{"formula": "In(NH3)2F3", "sg": "C2/m", "xc": "r2SCAN+rVV10", "energy above hull [meV/atom]": 0.0, "cohesive energy [eV/atom]": 3.68, "density [g/cm³]": 3.10}
{"formula": "Sr5La6Nb4O24", "sg": "C2/c", "xc": "r2SCAN meta-GGA", "energy above hull [meV/atom]": 3, "cohesive energy [eV/atom]": 6.64, "density [g/cm³]": 6.00}
{"formula": "BaSm2NiO5", "sg": "Immm", "xc": "r2SCAN+U", "remark": "4f levels left out", "energy above hull [meV/atom]": 0.0, "density [g/cm³]": 7.40, "net moment without 4f moments [μB per formula unit]": 0.00}
{"formula": "Li3CePu2Se6", "sg": "C2/m", "xc": "r2SCAN meta-GGA", "energy above hull [meV/atom]": 0.0, "cohesive energy [eV/atom]": 4.35, "density [g/cm³]": 6.26, "formation energy with spin-orbit coupling [eV/atom]": -1.803}